First-principles data

- AgAuSe (space group #9): r2SCAN+rVV10 main component V_zz of the EFG tensor at Ag -11.0 ×10²¹ V/m², quadrupole asymmetry parameter for silver 0.56, main component V_zz of the EFG tensor at Se -11.8 ×10²¹ V/m², quadrupole asymmetry parameter for selenium 0.29
- Ca3Ag4Al2 (space group #12): DFT-r2SCAN main component V_zz of the EFG tensor at Al 2.20 ×10²¹ V/m², quadrupole asymmetry parameter for aluminum 0.59, Al quadrupolar coupling constant C_Q (absolute value) 7.80 MHz, highest pure quadrupole resonance frequency of aluminum 2.21 MHz
- K3Y3PuSe8 (space group #166): r2SCAN+rVV10 main component V_zz of the EFG tensor at K -1.34 ×10²¹ V/m², quadrupole asymmetry parameter for potassium 0.20, K quadrupolar coupling constant C_Q (absolute value) 1.95 MHz, highest pure quadrupole resonance frequency of potassium 0.981 MHz, main component V_zz of the EFG tensor at Y 1.64 ×10²¹ V/m², quadrupole asymmetry parameter for yttrium 0.53
- Rb2Bi2Ga2O7 (space group #164): DFT-r2SCAN main component V_zz of the EFG tensor at Rb 2.17 ×10²¹ V/m², quadrupole asymmetry parameter for rubidium 0.00, Rb quadrupolar coupling constant C_Q (absolute value) 7.00 MHz, highest pure quadrupole resonance frequency of rubidium 3.50 MHz, main component V_zz of the EFG tensor at Bi -53.6 ×10²¹ V/m², quadrupole asymmetry parameter for bismuth 0.00
- CrSnF4 (space group #109): r2SCAN+U main component V_zz of the EFG tensor at Cr 8.35 ×10²¹ V/m², quadrupole asymmetry parameter for chromium 0.03, Cr quadrupolar coupling constant C_Q (absolute value) 30.3 MHz, highest pure quadrupole resonance frequency of chromium 15.1 MHz, main component V_zz of the EFG tensor at Sn 6.65 ×10²¹ V/m², quadrupole asymmetry parameter for tin 0.96
- CaBi4S7 (space group #8): r2SCAN+rVV10 main component V_zz of the EFG tensor at Ca -1.70 ×10²¹ V/m², quadrupole asymmetry parameter for calcium 0.29, Ca quadrupolar coupling constant C_Q (absolute value) 1.68 MHz, highest pure quadrupole resonance frequency of calcium 0.356 MHz
- Nb2CoPt5 (space group #38): DFT-r2SCAN main component V_zz of the EFG tensor at Co -1.93 ×10²¹ V/m², quadrupole asymmetry parameter for cobalt 0.08, Co quadrupolar coupling constant C_Q (absolute value) 19.6 MHz, highest pure quadrupole resonance frequency of cobalt 4.20 MHz
- Sc2Fe6Ge3 (space group #189): DFT-r2SCAN main component V_zz of the EFG tensor at Sc 1.04 ×10²¹ V/m², quadrupole asymmetry parameter for scandium 0.53, Sc quadrupolar coupling constant C_Q (absolute value) 5.54 MHz, highest pure quadrupole resonance frequency of scandium 1.15 MHz, main component V_zz of the EFG tensor at Ge 5.43 ×10²¹ V/m², quadrupole asymmetry parameter for germanium 0.33
- WP2O7 (space group Pa-3): r2SCAN+U main component V_zz of the EFG tensor at W 31.6 ×10²¹ V/m², quadrupole asymmetry parameter for tungsten 0.07, main component V_zz of the EFG tensor at P 4.90 ×10²¹ V/m², quadrupole asymmetry parameter for phosphorus 0.00
- Li2Pd5Sn (space group #139): DFT-r2SCAN main component V_zz of the EFG tensor at Li -0.04 ×10²¹ V/m², main component V_zz of the EFG tensor at Sn 2.91 ×10²¹ V/m², quadrupole asymmetry parameter for tin 0.00
- Ti4AuSbN2 (space group #187): DFT-r2SCAN main component V_zz of the EFG tensor at Sb -24.7 ×10²¹ V/m², quadrupole asymmetry parameter for antimony 0.00, Sb quadrupolar coupling constant C_Q (absolute value) 324 MHz, highest pure quadrupole resonance frequency of antimony 97.3 MHz, main component V_zz of the EFG tensor at N -0.34 ×10²¹ V/m², quadrupole asymmetry parameter for nitrogen 0.00
- Cs2Ag2HgCl6 (space group #166): r2SCAN+rVV10 main component V_zz of the EFG tensor at Cl 12.3 ×10²¹ V/m², quadrupole asymmetry parameter for chlorine 0.33, Cl quadrupolar coupling constant C_Q (absolute value) 24.3 MHz, highest pure quadrupole resonance frequency of chlorine 12.4 MHz
- Cr3GaCN (space group #164): DFT-r2SCAN main component V_zz of the EFG tensor at Ga -12.5 ×10²¹ V/m², quadrupole asymmetry parameter for gallium 0.19, Ga quadrupolar coupling constant C_Q (absolute value) 51.7 MHz, highest pure quadrupole resonance frequency of gallium 26.0 MHz, main component V_zz of the EFG tensor at C 0.31 ×10²¹ V/m², quadrupole asymmetry parameter for carbon 0.52
- RbTl2CaCl5 (space group #71): r2SCAN+rVV10 main component V_zz of the EFG tensor at Ca -0.86 ×10²¹ V/m², quadrupole asymmetry parameter for calcium 0.80, Ca quadrupolar coupling constant C_Q (absolute value) 0.851 MHz, highest pure quadrupole resonance frequency of calcium 0.170 MHz
- NaLiGaI3 (space group #11): r2SCAN+rVV10 main component V_zz of the EFG tensor at Na 0.68 ×10²¹ V/m², quadrupole asymmetry parameter for sodium 0.01, Na quadrupolar coupling constant C_Q (absolute value) 1.72 MHz, highest pure quadrupole resonance frequency of sodium 0.859 MHz, main component V_zz of the EFG tensor at Li 0.027 ×10²¹ V/m², quadrupole asymmetry parameter for lithium 0.08
- Li6CoBr6Cl2 (space group R-3m): r2SCAN+U main component V_zz of the EFG tensor at Co 8.21 ×10²¹ V/m², quadrupole asymmetry parameter for cobalt 0.00, Co quadrupolar coupling constant C_Q (absolute value) 83.3 MHz, highest pure quadrupole resonance frequency of cobalt 17.9 MHz, main component V_zz of the EFG tensor at Br 6.83 ×10²¹ V/m², quadrupole asymmetry parameter for bromine 0.13